Computed values

Sr2Au2Sn (P4/mbm, no. 127) / r²SCAN / bulk elastic modulus 48 GPa
Ba4O3 (P-43m, no. 215) / PBEsol / bulk elastic modulus 35 GPa
Zr6Co16Si7 (Fm-3m) / r²SCAN / bulk elastic modulus 194 GPa
SrGaScS4 (P4/nbm) / HSE06 / bulk elastic modulus 34 GPa
Mg2HfRh4Ga (P4/mmm, no. 123) / r²SCAN / bulk elastic modulus 171 GPa
ZrCoGe2 (P4/nmm) / r²SCAN / bulk elastic modulus 118 GPa
Ru2Sn3Pb (Fmm2, no. 42) / PET-OMat-S (machine-learned potential) / bulk elastic modulus 108 GPa
MnRu2O6 (P42/mnm, no. 136) / r²SCAN / bulk elastic modulus 253 GPa
Er2Mo3Si4 (P21/c, no. 14) / r²SCAN / bulk elastic modulus 170 GPa
In6AlAs6P (R3m) / PET-MAD-S 1.6 (machine-learned potential) / bulk elastic modulus 59 GPa
Ca3AgAl3Sn2 (P-62m, no. 189) / r²SCAN / bulk elastic modulus 56 GPa
NbCoIrZn (F-43m, no. 216) / r²SCAN / bulk elastic modulus 218 GPa